Calculated properties

## Ca2Ni9B (space group P6/mmm), elements: metals
DFT-r2SCAN results
formation energy E_f of the most favorable swap defect between two different elements: 1.53 eV